Computed values

## Hf3 Se5 Te1 in P31m
HSE06+D3(BJ) results
unit cell volume (9 atoms): 222.0 Å³

## In3 Pt2 in P3̄m1
DFT-r2SCAN results
cell volume V (Z = 1): 100.6 Å³
volume per atom: 20.11 Å³

## La1 O6 Pu2 in Immm
DFT-r2SCAN results
unit cell volume (Z = 2): 243.0 Å³

## Ge2 La1 Si2 in P3̄m1
DFT-PBEsol results
cell volume (Z = 1): 105.3 Å³

## TbMn4Ni in P-62m
DFT-PBE results
cell volume: 285.3 Å³
number of atoms in the cell: 18

## orthorhombic GdAlO₃
LAK results
conventional cell volume (20 atoms): 211.2 Å³

## C4 Er2 Fe1 in Ibam
DFT-r2SCAN results
unit cell volume (Z = 4): 348.3 Å³

## Ag1 Cd1 Cu1 S2 Si1 Te2 in C2
DFT-r2SCAN results
volume of the unit cell (16 atoms): 398.0 Å³
volume per atom: 24.88 Å³

## Au1 Mg1 Rb1 Te2 in Cmme
DFT-r2SCAN results
conventional cell volume (20 atoms): 692.1 Å³

## rock-salt TiC in Fm-3m
DFT-r2SCAN results
unit cell volume (Z = 4): 81.04 Å³

## SrO2 in I4/mmm
DFT-r2SCAN results
volume of the conventional unit cell: 83.55 Å³
number of atoms in the cell: 6

## C₁₀H₁₀O₄Te₂ in P1̄
rVV10 results
cell volume V (26 atoms): 292.9 Å³

## TlAgS in P4/nmm
rVV10 results
unit cell volume (6 atoms): 145.6 Å³

## Hf2 Se6 Zr1 in C2/m
PBE+D3(BJ) results
volume of the unit cell (Z = 2): 437.6 Å³

## C1 Se1 Ta2 Te1 in Cm
rVV10 results
unit cell volume (10 atoms): 190.1 Å³

## Br8 Cs1 Hg1 In2 in R3̄
r2SCAN+rVV10 results
volume of the unit cell (hexagonal axes): 1270 Å³
number of formula units Z: 3

## CdHg5Te6 in P3m1
DFT-r2SCAN results
cell volume V (12 atoms): 425.7 Å³
volume per atom: 35.48 Å³

## C6 Mo2 Si3 W1 in P3m1
DFT-PBEsol results
cell volume V: 136.8 Å³
number of formula units Z: 1
volume per atom: 11.40 Å³

## Al1 O4 Ta1 in C2/m
DFT-HSE06 results
unit cell volume (Z = 4): 281.3 Å³
volume per atom: 11.72 Å³

## Ga3 Ge1 In1 Te7 in P3m1
r2SCAN+rVV10 results
unit-cell volume: 336.1 Å³
number of atoms in the cell: 12
volume per atom: 28.01 Å³

## Ti2Pd2GaBi in I-42d
DFT-PBEsol results
cell volume V (24 atoms): 452.1 Å³

## Ag3In2BiO6 in C2/m
SevenNet-0 (machine-learned potential) results
volume of the unit cell (24 atoms): 394.4 Å³
volume per atom: 16.43 Å³

## Na3In(PO4)2 in C2/m
DFT-r2SCAN results
conventional cell volume (28 atoms): 331.5 Å³
volume per atom: 11.84 Å³

## Lu1 Mo1 S24 Sc22 Se24 in P1
HSEsol results
cell volume V (Z = 1): 1508 Å³

## Ni8 Ti1 in I4/mmm
DFT-PBEsol results
conventional cell volume (18 atoms): 193.3 Å³

## Ba7In3O2 in Cmmm
DFT-PBEsol results
cell volume V (24 atoms): 765.2 Å³

## orthorhombic langbeinite-type K₂Ca₂(SO₄)₃
DFT-r2SCAN results
unit cell volume: 1096 Å³
number of formula units Z: 4

## Ge2 Hf1 O6 Ti1 in P4/mmm
DFT-PBEsol results
cell volume: 123.8 Å³
number of atoms in the cell: 10

## Ca3 Cd4 Si2 in Imm2
DFT-r2SCAN results
unit cell volume (36 atoms): 847.1 Å³
volume per atom: 23.53 Å³

## I6 Pt1 Rb2 in I4/m
r2SCAN+rVV10 results
volume of the conventional unit cell (18 atoms): 693.0 Å³

## NbMoPt6Zn4 in I4/mmm
HSEsol results
unit-cell volume (24 atoms): 343.4 Å³

## As4 Os1 Pd1 in Pc
r2SCAN+rVV10 results
unit cell volume (12 atoms): 214.2 Å³